DFT results

Calculations on WTiFeO6 in #102 with r2SCAN+U yield a Weiss temperature of -5.0 K.
With r2SCAN+rVV10, we obtain for C26H36CoN2O14 in P-1 a Weiss temperature of -0.15 K.
Calculations on CrFe3B2 in Fmm2 with r2SCAN meta-GGA yield a Weiss temperature of 1530 K.
With r2SCAN meta-GGA, we obtain for TlCrSe2O8 in #147 a Weiss temperature of -2.4 K.
With r2SCAN+U+rVV10, we obtain for CuNaRb2Br5 in #36 a Weiss temperature of 29 K.
Calculations on RhY6O12 in #148 with r2SCAN meta-GGA yield a Weiss temperature of 3.4 K.
With r2SCAN+U, we obtain for NiTlRb2F6 in #148 a Weiss temperature of -36 K.
With r2SCAN meta-GGA, we obtain for VCaO2 in #166 a Weiss temperature of -808 K.
With r2SCAN+U, we obtain for RhNiBa2O6 in #225 a Weiss temperature of 140 K.
Calculations on CsVO5P in #19 with r2SCAN+U yield a Weiss temperature of 1.7 K.
Calculations on TaRhMnO6 in #102 with r2SCAN+U yield a Weiss temperature of -43 K.
With r2SCAN meta-GGA, we obtain for SnAl2Ti5 in #139 (remark: With all its spins parallel, the crystal lies 3.0 meV per spin above this order in r2SCAN, which is far less than in the model. So its spins don't follow the model, and none of these values can be relied on) a Weiss temperature of -57 K.
With r2SCAN meta-GGA, we obtain for NbSnF6 in #12 a Weiss temperature of 1.5 K.
Calculations on RbFeS2O8 in #147 with r2SCAN+U yield a Weiss temperature of -26 K.
Calculations on KFeP2O7 in P21/c with r2SCAN+U yield a Weiss temperature of -56 K.
Calculations on CFTSe (Cu2FeSnSe4) in #121 with r2SCAN meta-GGA yield a Weiss temperature of -136 K.